Crystal, Symmetry, Method, Remark, Highest-frequency Γ mode without LO–TO splitting [1/cm]
chromium aluminum carbide MAX phase, -, r²SCAN, without LO-TO splitting, 661
CdMg₂Pt₃Zn₂, "Immm, No. 71", SevenNet-0 (machine-learned potential), without LO-TO splitting, 240